MS0 predicts that InLa7 [#225] (+3% uniaxial deformation along [110]) has a density of states within about 0.2 eV of the Fermi level of 1.254 states/eV per atom, an energy relative to the unstrained cell of 2.831 meV/atom and a uniaxial stress, positive in tension of 1.020 GPa.
r²SCAN predicts that dysprosium oxysulfate (Dy2O2(SO4)) [#15] has a rms displacement at 298 K (O, a) of 0.093 Å, a rms displacement at 298 K (O, b) of 0.086 Å and a rms displacement at 298 K (O, c) of 0.085 Å.
r2SCAN+U predicts that Ni2P5O15 [#13] (for T = 600 K) has a frequency below which heat is carried (50%) of 60 cm-1 and a frequency below which heat is carried (90%) of 194 cm-1.
r2SCAN+U gives V2Y2O7 [#2] a volume of 14.5 Å³/atom.